Fe3N2 [No. 139], magnetic ordering: ferromagnetic by rSCAN → net spin moment 1.78 Bohr magnetons per atom
Rb2NiCrSe4 [Fddd] by r2SCAN+rVV10 → energy above hull (E_hull) 77 meV per atom, E_coh per atom 3.50 eV atom⁻¹, crystallographic density Dx 4.36 g/cm3
Ga4TeSe3 [No. 8], +2.4% [010] uniaxial strain, lateral dimensions fixed by HSE06+D3(BJ) → calculated bandgap 1.35 eV
Rb2FeCrSe4 [No. 70] by r2SCAN+rVV10 → splitting between the top valence band and the next same-spin band 0.30 eV
Ca2MgScAlSiS8 [P21/m] by HSE06 → calculated direct band gap 3.57 eV
SrRhZnGe2 [I-4m2] by r2SCAN → nearest-neighbour bond length d(Rh–Ge) 2.51 Å, nearest-neighbour bond length d(Zn–Ge) 2.51 Å, nearest-neighbour bond length d(Sr–Ge) 3.29 Å
Cs2CaCd2Se4 [No. 12], under biaxial strain of -1% in the (010) plane by r2SCAN → E(ε) − E(0) 0.965 meV per atom, average in-plane normal stress (+ tensile, − compressive) -0.484 GPa
Hg3GeSe2F6 [No. 164] by r2SCAN+rVV10 → hole eff. mass (ab plane) 2.4 m₀, mh* along c 3.0 m₀
Ti2Fe2Ni2GaAl [P-4m2] by r2SCAN → plasma frequency ωp 3.41 eV, rms band velocity at the Fermi level 3.66 ×10⁵ m/s, ρ0 × λ 15.9 ×10⁻¹⁶ Ω m², lowest plasma frequency ωp 3.40 eV, max. plasma freq. 3.41 eV, ρλ product along the best axis 15.4 ×10⁻¹⁶ Ω m²
Pt3In8Ga [No. 221], Al substitutional on Pt (AlPt), on 1 of 6 sublattice sites by PBEsol → density of states within about 0.4 eV of the Fermi energy 0.333 states/eV per atom
BiInO3 (bismuth indate) [No. 33], hole transport by r2SCAN+SOC → thermopower at 900 K for a doping level of 1e+18 cm⁻³ 840 μV/K, thermopower at 900 K for a doping level of 1e+19 cm⁻³ 642 μV/K, thermopower at 900 K for a doping level of 1e+20 cm⁻³ 443 μV/K, thermopower at 900 K for a doping level of 1e+21 cm⁻³ 243 μV/K
CsO2Cl [No. 63], under biaxial strain of +1.5% in the (100) plane by PBEsol → directionally averaged hole effective mass (harmonic mean) 2.016 m₀, E(ε) − E(0) 0.305 meV per atom, average in-plane normal stress (+ tensile, − compressive) 0.245 GPa